Calculated properties

Hf2CrIr (Fm-3m) by r2SCAN meta-GGA -> states at the Fermi level per eV per atom of its element (Hf 5d) 0.42, states at the Fermi level per eV per atom of its element (Cr 3d) 1.90, states at the Fermi level per eV per atom of its element (Ir 5d) 0.21
BiHfIrO6 (P-31c) by r2SCAN meta-GGA -> states at the Fermi level 0.27 per eV per atom
potassium strontium tantalum oxide K₂SrTa₂O₇ (I4/mmm) by DFT (PBEsol) -> theoretical smallest direct gap 2.491 eV
intermetallic Nb₂Mo₄RuPt (Pmmm) by DFT-LDA -> density of states within about 0.2 eV of the Fermi level 1.097 states/eV per atom
ordered Cs₀.₅Rb₁.₅Li₂SiO₄ (P1) by r2SCAN meta-GGA -> density 3.812 g/cm³, mean distance to the nearest neighbour 1.978 Å, lattice constant a 5.495 Å, lattice constant b 5.686 Å, lattice constant c 8.742 Å, mean distance from Rb to its 5 nearest neighbours 2.947 Å
FeAsO₄ (P1̄), neutral missing As atom, As-rich by r2SCAN+U -> change of net moment 1 μB
intermetallic Mg₅Y (P6/mmm) by DFT (PBEsol) -> density of states within about 0.2 eV of the Fermi level 0.558 states/eV per atom, energy relative to the Cmmm structure 67.23 meV/atom
cubic BaF₂, missing F atom, Δμ at the growth limit of lowest defect ΔH_f by r2SCAN with HSE06 band edges -> formation energy with Fermi level at valence band top (charge +1) -6.43 eV, formation energy with Fermi level at valence band top (charge 0) 0.46 eV, formation energy with Fermi level at valence band top (charge -1) 8.81 eV
calcium bismuth manganese oxide Ca₂BiMnO₆ (Cmc2₁), 600 K by r2SCAN+U -> lattice thermal conductivity (a) 1.2 W/(m K), lattice thermal conductivity (b) 0.72 W/(m K), lattice thermal conductivity (c) 1.8 W/(m K)
ScSi(001)/NaHF₂(011̄2) by r2SCAN+rVV10 -> shortest distance across 2.17 Å, interface dipole 2.15 eV
SrS(100)/cubic ZrO₂(111) by r2SCAN+rVV10 -> work of separation 0.636 J/m², shortest distance across 2.51 Å, interface dipole -0.994 eV
sodium calcium bismuth chloride NaCa₂BiCl₈ (P2/m) by r2SCAN+rVV10 -> mean Bader basin volume (Na) 9.2 Å³, mean Bader basin volume (Ca) 13.3 Å³, mean Bader basin volume (Bi) 20.3 Å³, mean Bader basin volume (Cl) 34.0 Å³
intermetallic BaMg₂Au₄Zn (R3̄m) by r2SCAN meta-GGA -> states at the Fermi level per eV per atom of its element (Ba 5d) 0.79, states at the Fermi level per eV per atom of its element (Au 5d) 0.049, states at the Fermi level per eV per atom of its element (Zn 3d) 0.004
ordered Ca₂NCl₀.₅I₀.₅ (P6̄m2) by HSE06 hybrid DFT -> theoretical band gap 3.46 eV
SrRuSi3 (I4mm) by r2SCAN meta-GGA -> resistivity times mean free path along worst axis 20.1 ×10⁻¹⁶ Ω m²
intermetallic CaNiCuGa (R3m) by r2SCAN meta-GGA -> electrons per atom (filled shells, Ga 4p) 3.0, band centre from the Fermi level (filled shells, Ga 4p) -2.80 eV